Computed values

| Compound | Space group | Method | Result |
|---|---|---|---|
| Ca₂Pt₄Ga₃Ge | P4̄m2 | r²SCAN | conventional cell volume (Z = 1) 185.9 Å³; volume per atom 18.59 Å³ |
| NaLaSn2O6 | I-42m | PBEsol | conventional cell volume (20 atoms) 257.5 Å³; volume per atom 12.88 Å³ |
| (O₂)SbF₆ | C2/m | r2SCAN+rVV10 | conventional cell volume 546.1 Å³; number of formula units Z 4; volume per atom 15.17 Å³ |
| TiSTe | P3m1 | r2SCAN+rVV10 | conventional cell volume (Z = 3) 213.0 Å³ |
| FeAsS | P21/c | r2SCAN+rVV10 | conventional cell volume 169.1 Å³; number of formula units Z 4 |
| Hf₂PdSb₃ | P4̄m2 | vdW-DF3-opt2 | conventional cell volume (6 atoms) 131.3 Å³; volume per atom 21.88 Å³ |
| Mn4Fe5Si3 | Imm2 | HSE06 | conventional cell volume (Z = 2) 305.7 Å³ |
| TaW₂Mo₄ | Cm | EAM (force field) | conventional cell volume 224.7 Å³; number of atoms in the cell 14 |
| W₂Ru₃IrCo₂ | Pmm2 | PBEsol | conventional cell volume (8 atoms) 105.1 Å³; volume per atom 13.14 Å³ |
| In₂NSb | R3m | PBEsol | conventional cell volume (hexagonal axes, 12 atoms) 282.1 Å³ |
| TiMn₂Co₄Sb₃ | I4̄m2 | r²SCAN | conventional cell volume (Z = 2) 306.0 Å³ |
| PbSi₉ | I4̄m2 | PBEsol | conventional cell volume 431.4 Å³; number of atoms in the cell 20 |
| Fe₂PtPd | Pmmm | EAM (force field) | conventional cell volume 52.02 Å³; number of atoms in the cell 4 |
| Sc₃CrN | P1̄ | PBEsol | conventional cell volume 330.8 Å³; number of atoms in the cell 20; volume per atom 16.54 Å³ |
| Tl2InAlTe4 | C2 | r2SCAN+rVV10 | conventional cell volume 566.2 Å³; number of formula units Z 2 |
| In₁₀Ga₄Se₂₁ | P31c | r2SCAN+rVV10 | conventional cell volume 1897 Å³; number of formula units Z 2 |
| Ba₂SrTeO₆ | C2/m | r²SCAN | conventional cell volume (Z = 2) 318.2 Å³ |
| Mn₆NiAl | Pm3̄ | PBEsol | conventional cell volume 85.71 Å³; number of formula units Z 1; volume per atom 10.71 Å³ |
| UAsS | I4/mmm | r²SCAN | conventional cell volume 257.3 Å³; number of atoms in the cell 12 |
| LaIrAuAl₅ | Imm2 | PBEsol | conventional cell volume (16 atoms) 298.2 Å³ |
| Rb2PtC2 | P-3m1 | LDA | conventional cell volume 123.4 Å³; number of formula units Z 1 |
| LaLuO₃ | P3m1 | PBEsol | conventional cell volume (Z = 1) 71.43 Å³ |
| Ga₃Sc₂AlP₃N₃ | Cm | MACE-MPA-0 (machine-learned potential) | conventional cell volume 388.1 Å³; number of atoms in the cell 24 |
| Hf₂Ni₈ZnP | Pmmm | PBEsol | conventional cell volume 148.3 Å³; number of formula units Z 1 |
| Mo₅As₄ | I4/m | PET-OMAD-S (machine-learned potential) | conventional cell volume 297.9 Å³; number of formula units Z 2; volume per atom 16.55 Å³ |
| Mo₂InSn₃ | Fmm2 | PET-OMat-S (machine-learned potential) | conventional cell volume (Z = 4) 507.7 Å³ |
| CsMnBr₃ | P6₃/mmc | r2SCAN+U+rVV10 | conventional cell volume 321.0 Å³; number of atoms in the cell 10 |
| Sr₂CoWO₆ | Fm3̄m | PBEsol | conventional cell volume 485.7 Å³; number of formula units Z 4; volume per atom 12.14 Å³ |
| Mg₂Cd₂Se₃Te | Cm | PBE+D3(BJ) | conventional cell volume 457.1 Å³; number of formula units Z 2; volume per atom 28.57 Å³ |
| Hf₅CP₃N | Cm | r²SCAN | conventional cell volume 314.4 Å³; number of atoms in the cell 20 |
| diamond-cubic Ge | Fd-3m | Tersoff (force field) | conventional cell volume 181.0 Å³; number of atoms in the cell 8 |
| FeNi₁₂Ga₂Sb | I4/mmm | r²SCAN | conventional cell volume 364.8 Å³; number of atoms in the cell 32 |